La2MnCuAs2O2 in P-4m2 by DFT (r2SCAN) -> energy above the ground-state hull 0.0 meV/atom, cohesion energy 5.37 eV atom⁻¹, total DOS at the Fermi energy 0.23 per eV per atom, bare electronic specific heat coefficient γ 4.40 mJ/(mol K²), mass density 6.43 g/cm3
ordered SnTe$_{0.5}$Se$_{1.5}$ in Pm, no. 6 by r2SCAN+rVV10 -> phonon entropy at 50 K 19.5 J/(mol K), phonon entropy at 100 K 50.1 J/(mol K), phonon entropy at 200 K 94.5 J/(mol K), phonon entropy at 298 K 123.0 J/(mol K), phonon entropy at 600 K 174.3 J/(mol K), phonon entropy at 1000 K 212.1 J/(mol K)
Ag$_{5}$Te$_{3}$ in I4/mcm, no. 140 by r2SCAN+rVV10 -> energy above the ground-state hull 64 meV/atom, cohesion energy 2.93 eV atom⁻¹, total DOS at the Fermi energy 0.15 per eV per atom, bare electronic specific heat coefficient γ 2.88 mJ/(mol K²), mass density 7.86 g/cm3, SOC-corrected formation energy -0.008 eV atom⁻¹ [lab value: Ag5Te3 (stützite, P6/mmm): density 8.18 g/cm³ (calculated from cell, X-ray cell)]
CaBiOsO6 in P-31c by DFT (r2SCAN) -> energy above the ground-state hull 15 meV/atom, cohesion energy 4.92 eV atom⁻¹, total DOS at the Fermi energy 0.37 per eV per atom, bare electronic specific heat coefficient γ 7.92 mJ/(mol K²), mass density 7.10 g/cm3, SOC-corrected formation energy -1.591 eV atom⁻¹